Calculated properties

Calculations on Sr₅In₃ in I4/mcm, #140 with r2SCAN meta-GGA yield a magnetic moment of 0.04 μ_B/atom. With r2SCAN meta-GGA, we obtain for Fe5AlSi4 in P4/mmm a magnetic moment of 0.00 μ_B/atom. Calculations on NiFeTe in P-3m1, #164 with r²SCAN+rVV10 yield a magnetic moment of 1.10 μ_B/atom. Calculations on NbVI6 in P-31m (+1.5% uniaxial strain along [11-20]) with r²SCAN+D3(BJ) yield a magnetic moment of 0.25 μ_B/atom. With r²SCAN+rVV10, we obtain for MoMn₃As₃ in C2/m, #12 a magnetic moment of 0.00 μ_B/atom. Calculations on Zr₆In₃C₄ in P6₃/mmc, #194 with r2SCAN meta-GGA yield a magnetic moment of 0.00 μ_B/atom. With r2SCAN meta-GGA, we obtain for MgFe₂PdO₆ in R3, #146 a magnetic moment of 0.00 μ_B/atom. With r2SCAN meta-GGA, we obtain for Nb₂Co₃Si Laves phase (remark: the magnetic order is undecided) a magnetic moment of 0.00 μ_B/atom.